Simulation summary

Formula, Space group, Theory, Result
HoPd5Si, P4/mmm, r2SCAN, unit cell volume 113.3 Å³; number of formula units Z 1
half-Heusler LiCdP, F-43m, BLYP, cell volume V 243.6 Å³; number of formula units Z 4
LiZrPd2, P6_3/mmc, LDA, unit cell volume 126.3 Å³; number of formula units Z 2; volume per atom 15.79 Å³
LuPdAs, P63mc, r2SCAN, unit cell volume (Z = 2) 113.6 Å³